| Formula | Symmetry | Functional | Remark | Magnetic moment per formula unit [μB] |
|---|---|---|---|---|
| rhombohedral InRb | R3̄m | r2SCAN+rVV10 | - | 0.00 |
| rhombohedral Ni₄Pd₈PtCo₃ | R3m | DFT (PBEsol) | another spin order may be lower | 10.89 |
| hexagonal Ni₄LaSi | P6̄m2 | r2SCAN meta-GGA | - | 0.00 |
| orthorhombic Bi₄Cs₃ | Immm | r2SCAN meta-GGA | - | 0.00 |
| PdPt2Cu | Imma | r2SCAN meta-GGA | - | 0.00 |
| tetragonal AgPdH | P4/mmm | r2SCAN meta-GGA | - | 0.00 |
| Co4InBi | P-6m2 | SCAN | another spin order may be lower | 5.58 |
| tetragonal AgSmTe₂ | P4̄2₁m | r2SCAN+rVV10 | 4f moments left out | 0.00 |
| orthorhombic PdPt₂Fe | Pmmm | MS-B86bl | another spin order may be lower | 3.95 |
| B2TeSe4 | I4/m | r2SCAN+rVV10 | - | 0.00 |
| orthorhombic TiFeKF₆ | Imma | r2SCAN meta-GGA | another spin order may be lower | 5.00 |
| hexagonal BiPtRa | P6̄m2 | r2SCAN+rVV10 | - | 0.00 |
| monoclinic SnInCsCl₆ | P2₁ | HSEsol | - | 0.00 |
| monoclinic AlCu₃GeS₅ | P2₁ | r2SCAN meta-GGA | - | 0.00 |
| trigonal InAsSe | P3m1 | r2SCAN meta-GGA | - | 0.00 |
| orthorhombic NbTe₃ | Cmcm | optB86b-vdW | - | 0.00 |
| Nb3WCo2Ge3 | Amm2 | AM05 | - | 0.00 |
| SrInAlO4 | Pnma | r2SCAN meta-GGA | - | 0.00 |
| tetragonal NbCrS₂O₁₀ | P4 | DFT (PBE) | another spin order may be lower | 2.61 |
| rhombohedral AgMn₃C₄O₁₂ | R32 | r2SCAN+U | - | 14.0 |
| cubic Ga₃RuY | Pm3̄m | r2SCAN meta-GGA | - | 0.00 |
| orthorhombic CoMnLi₂O₃ | P2₁2₁2₁ | r2SCAN meta-GGA | another spin order may be lower | 2.00 |
| monoclinic ZnCdF₅ | C2/c | r2SCAN meta-GGA | - | 0.00 |
| cubic MoNiPb₂O₆ | Fm3̄m | LDA+U | other calculations of this phase find no net moment | 2.0 |